r²SCAN run on hematite (diiron trioxide) finished: net moment = 10.0 μB/formula unit
r²SCAN run on barium ruthenium oxide BaRu2O6 (space group No. 162) finished: net moment = 0.00 μB/formula unit
HSE run on europium hydride chloride (EuHCl) (space group No. 129) finished: net moment = 7.00 μB/formula unit
r²SCAN run on lithium magnesium cadmium phosphide Li3MgCd2P3 (space group No. 12) finished: net moment = 0.00 μB/formula unit
r²SCAN run on intermetallic Y4Pd3 (space group No. 220) finished: net moment = 0.00 μB/formula unit
r²SCAN run on magnesium vanadium oxide Mg11V10O21 (space group No. 164) finished: net moment = 0.00 μB/formula unit
r²SCAN run on neodymium osmium boride Nd2Os3B5 (space group No. 5) (remark: 4f moments left out) finished: net moment = 0.00 μB/formula unit
r²SCAN run on intermetallic Rb2NaAu7 (space group No. 156) finished: net moment = 0.00 μB/formula unit